Computed values

hexagonal ScZrS<sub>3</sub> [P-6c2]; DFT-r2SCAN; Sc 3d partial density of states at the Fermi level per eV per Sc atom: 0.43; Zr 4d partial density of states at the Fermi level per eV per Zr atom: 0.43; S 3p partial density of states at the Fermi level per eV per S atom: 0.068
cubic ThFe<sub>4</sub>P<sub>12</sub> [Im-3], temp. 600 K; DFT-r2SCAN; cubic force at classical thermal amplitudes (% of harmonic): 16
Na2SnH2F8 [C2/m]; r2SCAN shifted to the HSE06 gap; long-wavelength refractive index: 1.39; high-frequency dielectric constant: 1.92; 589 nm refractive index: 1.39; long-wavelength Δn: 0.026; birefringence Δn at 589 nm: 0.026; constringence: 96
monoclinic Ag<sub>2</sub>CdGeSe<sub>2</sub>S<sub>2</sub> [C2]; r2SCAN+rVV10; lowest E<sub>f</sub> (antisite pair): 0.15 eV